Q: What does DFT-r2SCAN give for orthorhombic LaGe<sub>3</sub> (space group Cmcm)?
A: The unscreened plasma energy of free electrons is 5.02 eV, the least unscreened plasma energy over polarisations is 1.87 eV, the lowest plasmon is 14.64 eV, the plasmonic quality −ε1/ε2 at 633 nm is 0.28 and the sunlight absorbed by an opaque piece is 38 %.

Q: What does DFT-r2SCAN give for hexagonal Yb<sub>5</sub>Pb<sub>3</sub> (space group P6<sub>3</sub>/mcm)?
A: The unscreened plasma energy of free electrons is 1.22 eV, the least unscreened plasma energy over polarisations is 1.02 eV, the lowest plasmon is 11.56 eV, the sunlight absorbed by an opaque piece is 53 %, the daylight through a 10 nm film is 27 % and the width of hyperbolic range is 0.00 eV.

Q: What does DFT-r2SCAN give for hexagonal ZrAgIn (space group P6<sub>3</sub>/mmc)?
A: The unscreened plasma energy of free electrons is 4.47 eV, the least unscreened plasma energy over polarisations is 2.76 eV, the lowest plasmon is 13.22 eV, the plasmonic quality −ε1/ε2 at 633 nm is 0.15, the sunlight absorbed by an opaque piece is 45 % and the daylight through a 10 nm film is 31 %.

Q: What does DFT-r2SCAN give for monoclinic La<sub>2</sub>PdAg (space group P2<sub>1</sub>/m)?
A: The unscreened plasma energy of free electrons is 3.83 eV, the least unscreened plasma energy over polarisations is 3.51 eV, the lowest plasmon is 10.76 eV, the plasmonic quality −ε1/ε2 at 633 nm is 0.31, the sunlight absorbed by an opaque piece is 42 % and the daylight through a 10 nm film is 38 %.

Task: estimate the DFT-r2SCAN result for SrScMg2In4 (space group R-3m).
Answer: unscreened plasma energy of free electrons 3.53 eV, least unscreened plasma energy over polarisations 3.04 eV, lowest plasmon 11.13 eV, plasmonic quality −ε1/ε2 at 633 nm 0.02, sunlight absorbed by an opaque piece 39 % and daylight through a 10 nm film 18 %

Q: What does DFT-r2SCAN give for LaCu2Ag2 (space group I4/mmm)?
A: The unscreened plasma energy of free electrons is 4.70 eV, the least unscreened plasma energy over polarisations is 4.52 eV, the lowest plasmon is 9.38 eV, the plasmonic quality −ε1/ε2 at 633 nm is 1.1, the sunlight absorbed by an opaque piece is 32 % and the daylight through a 10 nm film is 43 %.

Task: estimate the DFT-r2SCAN result for orthorhombic Zr<sub>2</sub>Ir<sub>2</sub>Al (space group Immm).
Answer: unscreened plasma energy of free electrons 4.41 eV, least unscreened plasma energy over polarisations 3.30 eV, lowest plasmon 14.28 eV, sunlight absorbed by an opaque piece 45 %, daylight through a 10 nm film 36 % and width of hyperbolic range 0.00 eV

Q: What does DFT-r2SCAN give for Zr6N (space group P-31m)?
A: The unscreened plasma energy of free electrons is 2.49 eV, the least unscreened plasma energy over polarisations is 2.36 eV, the lowest plasmon is 16.14 eV, the plasmonic quality −ε1/ε2 at 633 nm is 0.02, the sunlight absorbed by an opaque piece is 41 % and the daylight through a 10 nm film is 19 %.

Q: What does DFT-r2SCAN give for tetragonal Sc<sub>2</sub>NbCu (space group P4/mmm)?
A: The unscreened plasma energy of free electrons is 4.16 eV, the least unscreened plasma energy over polarisations is 3.74 eV, the lowest plasmon is 15.16 eV, the plasmonic quality −ε1/ε2 at 633 nm is 0.18, the sunlight absorbed by an opaque piece is 37 % and the daylight through a 10 nm film is 26 %.

Task: estimate the DFT-r2SCAN result for orthorhombic TmPdAl (space group Pnma).
Answer: unscreened plasma energy of free electrons 3.83 eV, least unscreened plasma energy over polarisations 3.00 eV, lowest plasmon 14.57 eV, plasmonic quality −ε1/ε2 at 633 nm 0.22, sunlight absorbed by an opaque piece 39 % and daylight through a 10 nm film 24 %

Task: estimate the DFT-r2SCAN result for orthorhombic ZrBeHg (space group Cmcm).
Answer: unscreened plasma energy of free electrons 3.41 eV, least unscreened plasma energy over polarisations 2.08 eV, lowest plasmon 7.09 eV, sunlight absorbed by an opaque piece 39 %, daylight through a 10 nm film 10 % and width of hyperbolic range 0.00 eV

Q: What does DFT-r2SCAN give for monoclinic Y<sub>6</sub>GeP<sub>2</sub>S<sub>3</sub> (space group C2/m)?
A: The unscreened plasma energy of free electrons is 4.31 eV, the least unscreened plasma energy over polarisations is 4.16 eV, the lowest plasmon is 16.89 eV, the sunlight absorbed by an opaque piece is 61 %, the daylight through a 10 nm film is 57 % and the width of hyperbolic range is 0.00 eV.

Q: What does DFT-r2SCAN give for Ba4CaTa3O12 (space group Im-3m)?
A: The unscreened plasma energy of free electrons is 2.16 eV, the lowest plasmon is 1.04 eV, the width of clear window above plasmon is 3.38 eV, the sunlight absorbed by an opaque piece is 81 %, the daylight through a 10 nm film is 96 % and the mean interband ε2 from 800 to 2500 nm is 0.08.

Q: What does r2SCAN+rVV10 give for orthorhombic La<sub>4</sub>SbNSe<sub>2</sub> (space group Cmcm)?
A: The unscreened plasma energy of free electrons is 2.09 eV, the least unscreened plasma energy over polarisations is 1.41 eV, the lowest plasmon is 11.71 eV, the sunlight absorbed by an opaque piece is 66 %, the daylight through a 10 nm film is 55 % and the width of hyperbolic range is 0.00 eV.

Task: estimate the r2SCAN+rVV10 result for monoclinic CoTiSe<sub>4</sub> (space group P2/m).
Answer: unscreened plasma energy of free electrons 2.71 eV, least unscreened plasma energy over polarisations 1.05 eV, lowest plasmon 20.63 eV, sunlight absorbed by an opaque piece 57 %, daylight through a 10 nm film 34 % and width of hyperbolic range 0.32 eV

Task: estimate the DFT-r2SCAN result for tetragonal Co<sub>3</sub>ZnAl<sub>2</sub> (space group P4/mmm).
Answer: unscreened plasma energy of free electrons 3.95 eV, least unscreened plasma energy over polarisations 3.41 eV, lowest plasmon 18.32 eV, plasmonic quality −ε1/ε2 at 633 nm 0.02, sunlight absorbed by an opaque piece 46 % and daylight through a 10 nm film 28 %

Task: estimate the DFT-r2SCAN result for YRh5As2 (space group Immm).
Answer: unscreened plasma energy of free electrons 3.52 eV, least unscreened plasma energy over polarisations 3.22 eV, lowest plasmon 15.08 eV, plasmonic quality −ε1/ε2 at 633 nm 0.10, sunlight absorbed by an opaque piece 40 % and daylight through a 10 nm film 20 %

Q: What does DFT-r2SCAN give for ScRhIn (space group Cmcm)?
A: The unscreened plasma energy of free electrons is 3.92 eV, the least unscreened plasma energy over polarisations is 3.63 eV, the lowest plasmon is 12.23 eV, the plasmonic quality −ε1/ε2 at 633 nm is 0.10, the sunlight absorbed by an opaque piece is 44 % and the daylight through a 10 nm film is 28 %.

Task: estimate the DFT-r2SCAN result for tetragonal Zr<sub>2</sub>Pd<sub>9</sub>Te (space group P4/mmm).
Answer: unscreened plasma energy of free electrons 3.24 eV, least unscreened plasma energy over polarisations 2.01 eV, sunlight absorbed by an opaque piece 45 %, daylight through a 10 nm film 12 %, width of hyperbolic range 0.01 eV and mean interband ε2 from 800 to 2500 nm 24

Q: What does DFT-r2SCAN give for trigonal ScNb<sub>3</sub>In<sub>2</sub>C<sub>2</sub> (space group P3m1)?
A: The unscreened plasma energy of free electrons is 2.14 eV, the least unscreened plasma energy over polarisations is 0.98 eV, the lowest plasmon is 16.29 eV, the sunlight absorbed by an opaque piece is 46 %, the daylight through a 10 nm film is 22 % and the width of hyperbolic range is 0.00 eV.

Q: What does DFT-r2SCAN give for orthorhombic ScIr<sub>2</sub>Si<sub>4</sub> (space group Pnma)?
A: The unscreened plasma energy of free electrons is 3.24 eV, the least unscreened plasma energy over polarisations is 1.80 eV, the lowest plasmon is 21.04 eV, the sunlight absorbed by an opaque piece is 52 %, the daylight through a 10 nm film is 28 % and the width of hyperbolic range is 0.00 eV.

Task: estimate the DFT-r2SCAN result for cubic Li<sub>2</sub>RhIn (space group F-43m).
Answer: unscreened plasma energy of free electrons 6.22 eV, lowest plasmon 5.15 eV, plasmonic quality −ε1/ε2 at 633 nm 0.91, sunlight absorbed by an opaque piece 29 %, daylight through a 10 nm film 36 % and mean interband ε2 from 800 to 2500 nm 29

Task: estimate the DFT-r2SCAN result for Ta5NbMo4 (space group P4/mmm).
Answer: unscreened plasma energy of free electrons 6.94 eV, least unscreened plasma energy over polarisations 5.91 eV, lowest plasmon 14.70 eV, plasmonic quality −ε1/ε2 at 633 nm 0.18, sunlight absorbed by an opaque piece 34 % and daylight through a 10 nm film 25 %

Q: What does DFT-r2SCAN give for monoclinic Zr<sub>2</sub>CuIn<sub>3</sub> (space group Cm)?
A: The unscreened plasma energy of free electrons is 2.35 eV, the least unscreened plasma energy over polarisations is 1.86 eV, the lowest plasmon is 13.77 eV, the sunlight absorbed by an opaque piece is 48 %, the daylight through a 10 nm film is 27 % and the width of hyperbolic range is 0.00 eV.

Q: What does DFT-r2SCAN give for tetragonal HfMoSn<sub>4</sub> (space group I4/mcm)?
A: The unscreened plasma energy of free electrons is 2.65 eV, the lowest plasmon is 15.42 eV, the sunlight absorbed by an opaque piece is 44 %, the daylight through a 10 nm film is 18 %, the width of hyperbolic range is 0.00 eV and the mean interband ε2 from 800 to 2500 nm is 32.

Q: What does DFT-r2SCAN give for Ti2VIr (space group P4/mmm)?
A: The unscreened plasma energy of free electrons is 3.30 eV, the least unscreened plasma energy over polarisations is 3.24 eV, the lowest plasmon is 13.94 eV, the sunlight absorbed by an opaque piece is 42 %, the daylight through a 10 nm film is 21 % and the width of hyperbolic range is 0.00 eV.

Q: What does DFT-r2SCAN give for tetragonal LaMgPd<sub>2</sub>Ga (space group I-4m2)?
A: The unscreened plasma energy of free electrons is 4.85 eV, the least unscreened plasma energy over polarisations is 3.96 eV, the lowest plasmon is 11.89 eV, the plasmonic quality −ε1/ε2 at 633 nm is 0.79, the sunlight absorbed by an opaque piece is 33 % and the daylight through a 10 nm film is 41 %.

Q: What does DFT-r2SCAN give for BaZn2In9 (space group P6/mmm)?
A: The unscreened plasma energy of free electrons is 5.63 eV, the lowest plasmon is 10.58 eV, the plasmonic quality −ε1/ε2 at 633 nm is 1.1, the sunlight absorbed by an opaque piece is 20 %, the daylight through a 10 nm film is 13 % and the width of hyperbolic range is 0.00 eV.

Task: estimate the r2SCAN+rVV10 result for CsCl-type ErSb.
Answer: unscreened plasma energy of free electrons 4.27 eV, lowest plasmon 15.58 eV, sunlight absorbed by an opaque piece 46 %, daylight through a 10 nm film 42 % and mean interband ε2 from 800 to 2500 nm 27

Q: What does DFT-r2SCAN give for orthorhombic Hf<sub>2</sub>PdZn<sub>3</sub> (space group Fmmm)?
A: The unscreened plasma energy of free electrons is 4.56 eV, the least unscreened plasma energy over polarisations is 3.26 eV, the lowest plasmon is 15.07 eV, the plasmonic quality −ε1/ε2 at 633 nm is 0.20, the sunlight absorbed by an opaque piece is 41 % and the daylight through a 10 nm film is 26 %.

Q: What does DFT-r2SCAN give for tetragonal Y<sub>2</sub>Pt<sub>4</sub>CuGe<sub>3</sub> (space group P-4m2)?
A: The unscreened plasma energy of free electrons is 4.26 eV, the least unscreened plasma energy over polarisations is 3.15 eV, the lowest plasmon is 15.22 eV, the plasmonic quality −ε1/ε2 at 633 nm is 0.26, the sunlight absorbed by an opaque piece is 44 % and the daylight through a 10 nm film is 36 %.

Q: What does DFT-r2SCAN give for orthorhombic ScMg<sub>2</sub>Ir<sub>2</sub> (space group Cmmm)?
A: The unscreened plasma energy of free electrons is 5.12 eV, the least unscreened plasma energy over polarisations is 4.55 eV, the lowest plasmon is 10.96 eV, the plasmonic quality −ε1/ε2 at 633 nm is 0.35, the sunlight absorbed by an opaque piece is 40 % and the daylight through a 10 nm film is 29 %.